DFT results

r²SCAN, for the best-conducting or the mean polarisation gives Ca₃NdTbTe₃Se₂ (space group R3m, #160) (wavelength: 633, thickness: 10) an energy of the lowest plasmon for the best-conducting or the mean polarisation of 1.66 eV.